First-principles data

Compound, Symmetry, Method, ⟨q_Bader⟩(Cs) [e], ⟨q_Bader⟩(Ag) [e], ⟨q_Bader⟩(Ti) [e], ⟨q_Bader⟩(Se) [e]
TiAg2Cs2Se4, #21, r2SCAN+rVV10, 0.80, 0.23, 1.64, -0.92